strontium titanate (R3m, no. 160); PBE; cell volume V (hexagonal axes, Z = 3): 185.1 Å³
Ni3Pd2PtSi3 (Amm2, no. 38); PBE; volume of the conventional unit cell: 230.8 Å³; number of formula units Z: 2